Sc₂MgPd intermetallic (P4/mmm, No. 123) by r2SCAN => lightness (L*) 77, CIELAB a* (+ red, − green) -2, b* 8, CIE 1976 a,b chroma 8
Ba2AgAuBi2 (P-6m2) by r2SCAN+rVV10 => lightness (L*) 78, CIELAB a* (+ red, − green) -2, b* 11, CIE 1976 a,b chroma 11
SrMgCu2Ge2 (P-3m1) by r2SCAN => lightness (L*) 64, CIELAB a* (+ red, − green) -1, b* -9, CIE 1976 a,b chroma 10
TiPtCu intermetallic (Cmcm, No. 63) by r2SCAN => lightness (L*) 77, CIELAB a* (+ red, − green) 1, b* 0.00, CIE 1976 a,b chroma 1
BaCaCuGeSi2 (Fmmm) by r2SCAN => lightness (L*) 71, CIELAB a* (+ red, − green) -3, b* 0.00, CIE 1976 a,b chroma 3
HfMnRuPt intermetallic (F4̄3m, No. 216) by r2SCAN => lightness (L*) 75, CIELAB a* (+ red, − green) -1, b* 2, CIE 1976 a,b chroma 2
ScZr2 (C2/m) by r2SCAN => lightness (L*) 82, CIELAB a* (+ red, − green) 0.00, b* 1, CIE 1976 a,b chroma 2
Ca₂AgSi (calcium silver silicide) (Fm3̄m, No. 225) by r2SCAN => lightness (L*) 75, CIELAB a* (+ red, − green) 4, b* -4, CIE 1976 a,b chroma 6